Compound	Space group	Theory	Result
C17H11N5O2	No. 2	r2SCAN+rVV10	N 2p electron count per atom (filled states) 2.8; occupied N 2p band center relative to the valence band maximum -4.92 eV
C7H6N2O3	No. 14	r2SCAN+rVV10	N 2p electron count per atom (filled states) 2.5; occupied N 2p band center relative to the valence band maximum -6.00 eV
CsPO2S	P21/c	r2SCAN meta-GGA	Cs 5p electron count per atom (filled states) 6.0; occupied Cs 5p band center relative to the valence band maximum -6.72 eV; P 3p electron count per atom (filled states) 1.3; occupied P 3p band center relative to the valence band maximum -5.79 eV; O 2p electron count per atom (filled states) 4.9; occupied O 2p band center relative to the valence band maximum -3.79 eV
Ba6SbAs2P	No. 14	r2SCAN+rVV10	Ba 5p electron count per atom (filled states) 6.0; occupied Ba 5p band center relative to the valence band maximum -13.16 eV; Sb 5s electron count per atom (filled states) 1.8; occupied Sb 5s band center relative to the valence band maximum -7.46 eV; Sb 5p electron count per atom (filled states) 5.0; occupied Sb 5p band center relative to the valence band maximum -0.66 eV